Computed values

We ran MACE-MPA-0 (machine-learned potential) on FeNiB₂ in I4₁md and found that its volume of the conventional unit cell (Z = 4) is 124.8 Å³.
When ZrICl₃ in Pc is calculated with HSE06+D3, the volume of the conventional unit cell (Z = 2) is 308.5 Å³.
We ran r2SCAN+rVV10 on AgMn₂Se₃ in Cc and found that its volume of the conventional unit cell is 594.0 Å³, its number of atoms in the cell is 24 and its volume per atom is 24.75 Å³.
We ran r2SCAN+SOC on Hf₄AlSnC₂ in P-6m2 and found that its volume of the conventional unit cell is 134.9 Å³ and its number of atoms in the cell is 8.
We ran GGA-PBE on Ga₂AlPAs₂ in P3m1 and found that its volume of the conventional unit cell (Z = 1) is 136.2 Å³ and its volume per atom is 22.70 Å³.
When magnesium cyanamide (MgCN₂) in I-42d is calculated with r²SCAN, the volume of the conventional unit cell (Z = 8) is 441.4 Å³.
When Ca2VN3 in Cmce is calculated with r²SCAN, the volume of the conventional unit cell (48 atoms) is 674.4 Å³.
We ran r²SCAN on Pb2ScHf6N6 in P-3m1 and found that its volume of the conventional unit cell is 221.5 Å³ and its number of atoms in the cell is 15.
When ZrTiSi₂ in Pmc2₁ is calculated with GGA-PBEsol, the volume of the conventional unit cell is 128.0 Å³ and the number of formula units Z is 2.
We ran r²SCAN on CaNb₂AlC₂ in P6₃/mmc and found that its volume of the conventional unit cell is 182.8 Å³ and its number of formula units Z is 2.
We ran GGA-PBEsol on Sr₂MnReSi₂ in P-4m2 and found that its volume of the conventional unit cell (6 atoms) is 140.1 Å³.
We ran r²SCAN on MoAl4 in Cmmm and found that its volume of the conventional unit cell (10 atoms) is 175.0 Å³ and its volume per atom is 17.50 Å³.